Calculated properties

GAM predicts that F substituting for O (site 3 of 4) in BaGa₄O₇ (space group C2/c, #15) (on 1 of 14 sublattice sites) (remark: doubtful: it includes the strain energy of another functional's geometry) has a substitution energy of 0.3 eV. HSE gives Si substituting for Ge in Nb₄GeC₂Sb (space group P-6m2, #187) (on 1 of 4 sublattice sites) a substitution energy of 0.0 eV.